Simulation summary

At the r²SCAN level, La2 Rh3 Si1 in R-3m shows an imaginary dielectric function ε2 (interband only) at 3 eV of 16 and an imaginary dielectric function ε2 (interband only) at 5 eV of 10.